PBEsol predicts that TaYS₄ in No. 13 has a wavenumber of the lowest-lying optical phonon at the Brillouin zone centre (negative if imaginary) of 75.59 cm⁻¹, an αV/3 (300 K) of 7.767 10⁻⁶/K, an overall Grueneisen parameter (T = 300 K) of 1.050, a Cp at 300 K of 136.56 J/(mol K) and an entropy at 298.15 K of 179.94 J/(mol K).